DFT results

HSE06 predicts that Ag2B2S3Se (space group C2) has a mean distance from S to its 2 nearest neighbours of 1.937 Å.